Calculated properties

| formula | symmetry | system | functional | remark | result |
|---|---|---|---|---|---|
| Sr2Pb4Te5S | C2/m, No. 12 | with the lattice vectors of Sr2Sn4Te5S | MACE-MPA-0 (machine-learned potential) | without LO-TO splitting | top optical phonon 190 cm-1 |
| NaVWO6 | F-43m, No. 216 | - | r2SCAN+U | - | volume 11.8 Å³/atom |
| Cs3TaTe2Po2 | Fmm2 | - | mBEEF | - | hole mass (harmonic mean over directions) 1.198 m_e |
| Y3Ag2Ga | P-3m1, No. 164 | - | r²SCAN | - | plasma frequency 3.66 eV; rms Fermi velocity 4.14 ×10⁵ m/s; resistivity times mean free path 16.3 ×10⁻¹⁶ Ω m²; lowest plasma frequency 3.43 eV; highest plasma frequency 3.77 eV; resistivity times mean free path along best axis 15.3 ×10⁻¹⁶ Ω m² |